Ni3Sb2Te2 in Cm; r2SCAN+rVV10; shear modulus 45 GPa; Young's modulus 116 GPa
LiAl3B8 in P6/mmm; DFT-r2SCAN; shear modulus 100 GPa; Young's modulus 248 GPa
ScNbW4 in F-43m; DFT-r2SCAN; shear modulus 96.9 GPa; Young's modulus 254 GPa; Poisson's ratio ν 0.31; mass density 13.6 g/cm³; inverse volume compressibility 225 GPa; universal anisotropy index A^U 0.12
Ni2Pd4AgAu3 in C2/m; DFT-r2SCAN; shear modulus 43 GPa; Young's modulus 117 GPa